BaTi₄O₉ [Pmmn]
functional: r²SCAN
mean coefficient of linear thermal expansion at 100 K: 4.4 ppm/K
mean coefficient of linear thermal expansion at 200 K: 6.8 ppm/K
mean coefficient of linear thermal expansion at 300 K: 8.1 ppm/K
mean coefficient of linear thermal expansion at 400 K: 8.9 ppm/K
mean coefficient of linear thermal expansion at 500 K: 9.3 ppm/K
mean coefficient of linear thermal expansion at 700 K: 9.7 ppm/K
experiment: linear thermal expansion coefficient 9.4 10⁻⁶/K (ceramic, 298 K)

Bi₂Ge₃O₉ [P6₃/m]
functional: r²SCAN
mean coefficient of linear thermal expansion at 100 K: 2.5 ppm/K
mean coefficient of linear thermal expansion at 200 K: 3.7 ppm/K
mean coefficient of linear thermal expansion at 300 K: 4.5 ppm/K
mean coefficient of linear thermal expansion at 400 K: 5.0 ppm/K
mean coefficient of linear thermal expansion at 500 K: 5.3 ppm/K
mean coefficient of linear thermal expansion at 700 K: 5.6 ppm/K

Sc₅Ti₃N₈ [R3̄m]
functional: r²SCAN
mean coefficient of linear thermal expansion at 1000 K: 9.8 ppm/K
mean coefficient of linear thermal expansion at 1300 K: 9.9 ppm/K

CaIr2Ge2 [I4/mmm]
functional: r²SCAN
mean coefficient of linear thermal expansion at 1000 K: 9.9 ppm/K

spinel Ni₂GeO₄
functional: r²SCAN+U
mean coefficient of linear thermal expansion at 1000 K: 8.1 ppm/K
mean coefficient of linear thermal expansion at 1300 K: 8.2 ppm/K

Ta₅Ni₄P₄ [I4/m]
functional: r²SCAN
mean coefficient of linear thermal expansion at 100 K: 4.4 ppm/K
mean coefficient of linear thermal expansion at 200 K: 6.8 ppm/K
mean coefficient of linear thermal expansion at 300 K: 7.6 ppm/K
mean coefficient of linear thermal expansion at 400 K: 8.0 ppm/K
mean coefficient of linear thermal expansion at 500 K: 8.2 ppm/K
mean coefficient of linear thermal expansion at 700 K: 8.4 ppm/K

YBO3 [Cmcm]
functional: r²SCAN
mean coefficient of linear thermal expansion at 1000 K: 8.9 ppm/K
mean coefficient of linear thermal expansion at 1300 K: 9.0 ppm/K

Gd₅Ru₂O₁₂ [C2/m]
functional: r²SCAN
mean coefficient of linear thermal expansion at 100 K: 2.6 ppm/K
mean coefficient of linear thermal expansion at 200 K: 5.2 ppm/K
mean coefficient of linear thermal expansion at 300 K: 6.5 ppm/K
mean coefficient of linear thermal expansion at 400 K: 7.1 ppm/K
mean coefficient of linear thermal expansion at 500 K: 7.5 ppm/K
mean coefficient of linear thermal expansion at 700 K: 7.8 ppm/K

Zr₅Sb₄ [P6₃/mcm]
functional: r²SCAN
mean coefficient of linear thermal expansion at 100 K: 8.1 ppm/K
mean coefficient of linear thermal expansion at 200 K: 10.2 ppm/K
mean coefficient of linear thermal expansion at 300 K: 10.8 ppm/K
mean coefficient of linear thermal expansion at 400 K: 11.0 ppm/K
mean coefficient of linear thermal expansion at 500 K: 11.1 ppm/K
mean coefficient of linear thermal expansion at 700 K: 11.3 ppm/K